{"compound": "B10Ce2Ni", "space_group": "Pbam", "method": "DFT-r2SCAN", "DOS(E_F) [per eV per atom]": 0.46}
{"compound": "GaLuNi", "space_group": "Pnma", "method": "DFT-r2SCAN", "DOS(E_F) [per eV per atom]": 0.55}
{"compound": "Mo6RuGa", "space_group": "Pm-3", "method": "DFT-r2SCAN", "DOS(E_F) [per eV per atom]": 1.07}
{"compound": "Co3N3Ti4Zr2", "space_group": "C2/c", "method": "DFT-r2SCAN", "DOS(E_F) [per eV per atom]": 0.49}
{"compound": "Ca4Pt5Y", "space_group": "P4/mmm", "method": "DFT-r2SCAN", "DOS(E_F) [per eV per atom]": 0.21}
{"compound": "Ca2Ga3Zn5", "space_group": "Ibam", "method": "DFT-r2SCAN", "DOS(E_F) [per eV per atom]": 0.34}
{"compound": "Sc8As3Se4S", "space_group": "R-3m", "method": "DFT-r2SCAN", "DOS(E_F) [per eV per atom]": 0.44}
{"compound": "As2S3Sc6Te", "space_group": "C2/m", "method": "DFT-r2SCAN", "DOS(E_F) [per eV per atom]": 0.39}
{"compound": "H6Li3Tc", "space_group": "Pnnm", "method": "DFT-r2SCAN", "DOS(E_F) [per eV per atom]": 0.11}
{"compound": "CuHf3Ni8", "space_group": "R3m", "method": "DFT-r2SCAN", "DOS(E_F) [per eV per atom]": 0.73}
{"compound": "HfPScSe", "space_group": "R3m", "method": "DFT-r2SCAN", "DOS(E_F) [per eV per atom]": 0.20}
{"compound": "CuIr3", "space_group": "R-3m", "method": "DFT-r2SCAN", "DOS(E_F) [per eV per atom]": 0.71}
{"compound": "ordered Zr0.8Ti0.2In", "space_group": "P4/mmm", "method": "DFT-r2SCAN", "DOS(E_F) [per eV per atom]": 0.54}
{"compound": "F6Hg3P", "space_group": "P-31m", "method": "DFT-r2SCAN", "DOS(E_F) [per eV per atom]": 0.086}
{"compound": "Al3Fe8Hf", "space_group": "P3m1", "method": "DFT-r2SCAN", "DOS(E_F) [per eV per atom]": 0.49}
{"compound": "LaIn2Ga", "space_group": "P4/mmm", "method": "DFT-r2SCAN", "DOS(E_F) [per eV per atom]": 0.53}